orthorhombic zinc tin nitride (Pna2₁); r2SCAN meta-GGA; elastic stiffness C11: 259 GPa; elastic stiffness C12: 112 GPa; elastic stiffness C13: 90.2 GPa; elastic stiffness C22: 247 GPa; elastic stiffness C23: 87.9 GPa; elastic stiffness C33: 277 GPa